DFT results

Q: What does r2SCAN+U fit to orders give for Cl3CrTl [No. 20] (transition: Néel)?
A: The mean-field Néel temperature T_N from energy mapping is 253 K, the Curie-Weiss temperature from energy mapping is 193 K, the magnon band width W_mag (fit to spin configurations) is 66 meV and the spin-wave velocity (total-energy mapping) is 4.9 km/s.

Task: estimate the r2SCAN+U+rVV10 fit to orders result for F2O4V5 [No. 164] (transition: Néel).
Answer: mean-field Néel temperature T_N from energy mapping 1086 K, Curie-Weiss temperature from energy mapping -1880 K and magnon band width W_mag (fit to spin configurations) 222 meV

Q: What does r2SCAN+U fit to orders, mean field give for VO(OH) (vanadium oxyhydroxide) [No. 7] (transition: Néel)?
A: The mean-field Néel temperature T_N from energy mapping is 227 K.